First-principles data

PoSe2 (space group P-3m1), temperature: 300
functional: Boltzmann equation in r2SCAN+rVV10
mean phonon thermal conductivity κ<sub>ph</sub> at room temperature calculated using r2SCAN with van der Waals corrections: 4.68 W/(m·K)
worst-direction phonon thermal conductivity k<sub>ph</sub> at room temperature (Boltzmann transport, r2SCAN): 1.47 W/(m·K)
max/min LTC anisotropy at room temperature (DFT-r2SCAN + BTE): 4.28
mean relative phonon linewidth at room temperature (BTE, r2SCAN): 2.34 %
off-diagonal fraction κ<sub>OD</sub>/κ<sub>L</sub> at room temperature (BTE, r2SCAN): 1.61 %